Computed values

Compound	Space group	Case	Theory	Result	expt.
VAg3S4	#215	-	r2SCAN+rVV10	crystal density 4.02 g cm⁻³; energy relative to competing phases 52 meV per atom; E_coh 3.76 eV per atom	-
lithium monophosphide	#33	-	r²SCAN	crystal density 1.96 g cm⁻³; E_coh 3.02 eV per atom	LiP (LiAs type, P21/c): density 2.022 g/cm³ (single crystal, X-ray density, X-ray diffraction)
LiSr4Al3N6	Im-3m	-	r²SCAN	crystal density 3.45 g cm⁻³; energy relative to competing phases 587 meV per atom; E_coh 4.04 eV per atom	-
MoThSi	#129	-	r2SCAN+rVV10	crystal density 9.39 g cm⁻³; energy relative to competing phases 114 meV per atom; E_coh 6.14 eV per atom; density of states at the Fermi level 0.79 per eV per atom	-
Y2WO6	C2/c	-	GGA-PBE	crystal density 6.41 g cm⁻³; energy relative to competing phases 23 meV per atom; E_coh 6.97 eV per atom	Y2WO6 (P21/m): density 6630 kg/m³
Ho3AsS6	#146	-	r2SCAN+rVV10	crystal density 5.38 g cm⁻³; energy relative to competing phases 96 meV per atom	-
Al5CoSc	#123	-	r²SCAN	crystal density 3.55 g cm⁻³; energy relative to competing phases -4 meV per atom; E_coh 4.29 eV per atom; density of states at the Fermi level 0.30 per eV per atom	-
Ni3O4	Fd-3m	-	r2SCAN+U	crystal density 5.84 g cm⁻³; energy relative to competing phases 38 meV per atom; density of states at the Fermi level 0.39 per eV per atom	-
GaZnCsF6	#74	-	GGA-PBE	crystal density 4.36 g cm⁻³; E_coh 3.89 eV per atom	-
Nb2Tl2F11	#139	-	r²SCAN	crystal density 4.76 g cm⁻³; energy relative to competing phases 57 meV per atom; E_coh 4.73 eV per atom; density of states at the Fermi level 0.58 per eV per atom	-
Li3BaCu2Si2	R-3m	-	r²SCAN	crystal density 3.74 g cm⁻³; energy relative to competing phases 19 meV per atom; E_coh 3.28 eV per atom; density of states at the Fermi level 0.21 per eV per atom	-
LiNi2AlO6	C2/m	-	r2SCAN+rVV10	crystal density 4.46 g cm⁻³; energy relative to competing phases 76 meV per atom; E_coh 4.97 eV per atom	-
rock-salt ytterbium monoxide	-	-	r²SCAN	crystal density 11.56 g cm⁻³; E_coh 5.61 eV per atom; density of states at the Fermi level 0.51 per eV per atom	-
SbICl8	#8	-	r2SCAN+D4	crystal density 2.81 g cm⁻³; energy relative to competing phases 24 meV per atom	SbICl8 (tetragonal): density 3 g/cm³ (single crystal, X-ray density, single-crystal X-ray diffraction)
ZnAl2Se4	I-4	-	GGA-PBE	crystal density 4.15 g cm⁻³; energy relative to competing phases -15 meV per atom; E_coh 3.47 eV per atom	density 4.37 g/cm³ (direct experimental density, not x-ray)
TlAuS2	C2/m	-	r²SCAN	crystal density 6.97 g cm⁻³; energy relative to competing phases 50 meV per atom; E_coh 3.07 eV per atom	-
Os2LaP2	#129	-	r²SCAN	crystal density 11.41 g cm⁻³; E_coh 6.19 eV per atom; density of states at the Fermi level 0.52 per eV per atom	-
Be2ZnTe3	#44	-	r2SCAN+rVV10	crystal density 5.34 g cm⁻³; energy relative to competing phases 9 meV per atom; E_coh 3.30 eV per atom	-
MoGeSi	#107	-	r²SCAN	crystal density 7.67 g cm⁻³; energy relative to competing phases 51 meV per atom; E_coh 4.98 eV per atom; density of states at the Fermi level 0.07 per eV per atom	-
lanthanum yttrium sulfide	#62	-	r²SCAN	crystal density 4.24 g cm⁻³; energy relative to competing phases 15 meV per atom; E_coh 5.84 eV per atom	-
TlPdLa	#189	-	r²SCAN	crystal density 10.11 g cm⁻³; energy relative to competing phases -33 meV per atom; E_coh 4.12 eV per atom; density of states at the Fermi level 0.75 per eV per atom	-
cubic zirconium mononitride	-	-	r²SCAN	crystal density 7.25 g cm⁻³; energy relative to competing phases -122 meV per atom; density of states at the Fermi level 0.33 per eV per atom	density 7.349 g/cm³ (NaCl type, X-ray density)
rhombohedral Bi2Se3	R-3m	-	GGA-PBEsol	crystal density 7.69 g cm⁻³	density 7500 kg/m³, or 7.5 g/cm³
Ru2Lu7Te2	#44	no spin	r²SCAN	crystal density 10.26 g cm⁻³; E_coh 5.08 eV per atom; density of states at the Fermi level 0.711 per eV per atom	-